Simulation summary

AlGaInP₃ (space group P3m1, #156) | MACE-MPA-0 (machine-learned potential) | unit-cell volume: 136.1 Å³ | number of formula units Z: 1
Pb2Sn2Se3Te (space group Pmmm) | LDA | unit-cell volume: 220.5 Å³ | number of formula units Z: 1 | volume per atom: 27.56 Å³
ZnBi₂O₄ (space group P4/ncc, #130) | r2SCANh | unit-cell volume (Z = 4): 436.0 Å³
Co₂Fr₃Br₈ (space group R3̄m, #166) | r2SCAN+U+rVV10 | unit-cell volume (hexagonal axes, Z = 3): 1445 Å³
Ga₂HgCoSr (space group P4/mmm, #123) | PBEsol | unit-cell volume: 104.7 Å³ | number of formula units Z: 1 | volume per atom: 20.94 Å³
Ti₅Zr₃Fe₃Li₄Na₉O₂₇ (space group P1, #1) | r2SCAN | unit-cell volume: 569.7 Å³ | number of formula units Z: 1
Ga₃Ru₄B₂ (space group P4/mmm, #123) | r2SCAN | unit-cell volume (Z = 2): 213.5 Å³
CaSn2ZnO4 (space group P4mm) | PBE+D3(BJ) | unit-cell volume (8 atoms): 120.5 Å³
C₁₀H₁₄B₂Cl₄MnN₂O₄ (space group P1̄, #2) | r2SCAN+rVV10 | unit-cell volume (37 atoms): 392.6 Å³
α-CaAlF5 (space group C2/c) | r2SCAN | unit-cell volume: 365.7 Å³ | number of atoms in the cell: 28 | volume per atom: 13.06 Å³
cadmium diarsenide (space group Pna2₁, #33) | r2SCAN+rVV10 | unit-cell volume (12 atoms): 324.5 Å³
Nb₁₄CsP₇S₁₄ (space group P6̄, #174) | r2SCAN+rVV10 | unit-cell volume (Z = 1): 821.5 Å³
Al₂ScYN₄ (space group R3m, #160) | PET-OMat-S (machine-learned potential) | unit-cell volume (hexagonal axes, Z = 3): 258.1 Å³
WSSe (space group P6̄m2, #187) | GFN1-xTB (tight binding) | unit-cell volume: 214.9 Å³ | number of formula units Z: 4
NaHF (space group C2/m, #12) | PET-MAD-S 1.6 (machine-learned potential) | unit-cell volume (Z = 4): 150.1 Å³
Al3B2Sb5 (space group I-4m2) | PBEsol | unit-cell volume (Z = 2): 487.7 Å³